Computed values

Crystal; Space group; Functional; Volume of the unit cell [Å³]; Number of atoms in the cell; Volume per atom [Å³]
cubic CdCaNaSb; F4̄3m; HSE06 hybrid DFT; 441.9; 16; 27.62